Within PBEsol+U, BeZnS2 (space group Pmc21) is found to have a unit cell volume (Z = 2) of 129.7 Å³ and a volume per atom of 16.21 Å³.

Within LDA, YCd (space group Pm-3m, cubic) is found to have a unit cell volume of 48.47 Å³ and a number of formula units Z of 1.